Computed values

We ran PET-OMAD-S (machine-learned potential) on ordered PbSe0.25S0.75 [Pm-3m] and found that its unit cell volume (8 atoms) is 211.4 Å³.
When MgSnN2 [Pna21] is calculated with r²SCAN, the unit cell volume (16 atoms) is 222.8 Å³.
When AlGa2As3 [P3m1] is calculated with GFN1-xTB (tight binding), the unit cell volume is 139.3 Å³ and the number of atoms in the cell is 6.
When Ni2AgInSb [P3m1] is calculated with MACE-MPA-0 (machine-learned potential), the unit cell volume (5 atoms) is 87.75 Å³ and the volume per atom is 17.55 Å³.
We ran DFT-LDA on SrSiCO [P3m1] and found that its unit cell volume (Z = 1) is 66.25 Å³.
When ordered Ga0.5Al0.5N [P4/mmm] is calculated with GGA-PBEsol, the unit cell volume (4 atoms) is 35.50 Å³.
We ran r²SCAN on Mn4Co11Ge5 [R-3m] and found that its unit cell volume (hexagonal axes) is 691.2 Å³ and its number of formula units Z is 3.
When RhAgTe4 [P2/m] is calculated with AM05, the unit cell volume is 153.0 Å³ and the number of atoms in the cell is 6.
When NaAuI6 [P-1] is calculated with B1WC, the unit cell volume (8 atoms) is 339.5 Å³ and the volume per atom is 42.44 Å³.
When Ti2ZrTaW4Si4 [Amm2] is calculated with GGA-PBEsol, the unit cell volume (24 atoms) is 361.0 Å³ and the volume per atom is 15.04 Å³.
When BaEuAuAs [F-43m] is calculated with GGA-PBE, the unit cell volume is 467.0 Å³, the number of atoms in the cell is 16 and the volume per atom is 29.19 Å³.
When Cu2CdSnS2Se2 [Fmm2] is calculated with SevenNet-0 (machine-learned potential), the unit cell volume (Z = 4) is 752.3 Å³.
We ran r²SCAN on CuAlTi2O6 [R3] and found that its unit cell volume (hexagonal axes, Z = 3) is 293.3 Å³.
We ran BEEF-vdW on SrAgO2 [P4/mmm] and found that its unit cell volume (4 atoms) is 62.76 Å³.
We ran r2SCAN-L on W2IrPt [Pmmm] and found that its unit cell volume (4 atoms) is 61.40 Å³.
When Pd8AuSn2 [Immm] is calculated with GGA-PBEsol, the unit cell volume (Z = 2) is 356.7 Å³.